## Li4BaP2 in R-3m
r2SCAN results
unit cell volume (hexagonal axes): 403.6 Å³
number of formula units Z: 3